First-principles data

orthorhombic Ca1 Nb3 O6 (Immm, orthorhombic) / r2SCAN / average linear TEC at T = 100 K: 2.3 10⁻⁶/K / average linear TEC at T = 200 K: 5.1 10⁻⁶/K / average linear TEC at T = 300 K: 6.6 10⁻⁶/K / average linear TEC at T = 400 K: 7.3 10⁻⁶/K / average linear TEC at T = 500 K: 7.7 10⁻⁶/K / average linear TEC at T = 700 K: 8.0 10⁻⁶/K
rhombohedral Cu4 P10 Sn1 (R3m, rhombohedral) / r2SCAN / average linear TEC at T = 1000 K: 11.0 10⁻⁶/K / average linear TEC at T = 1300 K: 11.0 10⁻⁶/K
Ta6Zn7 (R-3m) / r2SCAN / average linear TEC at T = 100 K: 6.0 10⁻⁶/K / average linear TEC at T = 200 K: 8.2 10⁻⁶/K / average linear TEC at T = 300 K: 8.8 10⁻⁶/K / average linear TEC at T = 400 K: 9.0 10⁻⁶/K / average linear TEC at T = 500 K: 9.1 10⁻⁶/K / average linear TEC at T = 700 K: 9.2 10⁻⁶/K
cubic Cu3 Mn1 (Pm-3m, cubic) / r2SCAN / average linear TEC at T = 100 K: 10.7 10⁻⁶/K / average linear TEC at T = 200 K: 14.8 10⁻⁶/K / average linear TEC at T = 300 K: 15.8 10⁻⁶/K / average linear TEC at T = 400 K: 16.2 10⁻⁶/K / average linear TEC at T = 500 K: 16.4 10⁻⁶/K / average linear TEC at T = 700 K: 16.5 10⁻⁶/K
CaCrP2O7 (P-1) / r²SCAN+U / average linear TEC at T = 1000 K: 11.5 10⁻⁶/K
L10 MnGa (P4/mmm) / r2SCAN / average linear TEC at T = 100 K: 10.9 10⁻⁶/K / average linear TEC at T = 200 K: 15.6 10⁻⁶/K / average linear TEC at T = 300 K: 16.8 10⁻⁶/K / average linear TEC at T = 400 K: 17.3 10⁻⁶/K / average linear TEC at T = 500 K: 17.5 10⁻⁶/K / average linear TEC at T = 700 K: 17.8 10⁻⁶/K
half-Heusler YNiSb / r2SCAN / average linear TEC at T = 1000 K: 11.6 10⁻⁶/K / average linear TEC at T = 1300 K: 11.6 10⁻⁶/K
perovskite YGaO3 (Pnma, orthorhombic) / r2SCAN / average linear TEC at T = 1000 K: 10.2 10⁻⁶/K / average linear TEC at T = 1300 K: 10.3 10⁻⁶/K
tetragonal ordered Mg0.5Zn0.5S (P-4m2, tetragonal) / r2SCAN / average linear TEC at T = 100 K: 1.2 10⁻⁶/K / average linear TEC at T = 200 K: 4.9 10⁻⁶/K / average linear TEC at T = 300 K: 6.3 10⁻⁶/K / average linear TEC at T = 400 K: 6.9 10⁻⁶/K / average linear TEC at T = 500 K: 7.2 10⁻⁶/K / average linear TEC at T = 700 K: 7.5 10⁻⁶/K
orthorhombic Ca1 Ga1 La1 O4 (Pnma, orthorhombic) / r2SCAN / average linear TEC at T = 200 K: 5.1 10⁻⁶/K / average linear TEC at T = 300 K: 6.5 10⁻⁶/K / average linear TEC at T = 400 K: 7.2 10⁻⁶/K / average linear TEC at T = 500 K: 7.6 10⁻⁶/K / average linear TEC at T = 700 K: 7.9 10⁻⁶/K / average linear TEC at T = 1000 K: 8.1 10⁻⁶/K
full-Heusler Ru2TiSi / r2SCAN / average linear TEC at T = 1000 K: 7.3 10⁻⁶/K / average linear TEC at T = 1300 K: 7.3 10⁻⁶/K
monoclinic Ag1 Ga1 S3 Zn1 (Cm, monoclinic) / r2SCAN / average linear TEC at T = 1000 K: 8.5 10⁻⁶/K / average linear TEC at T = 1300 K: 8.6 10⁻⁶/K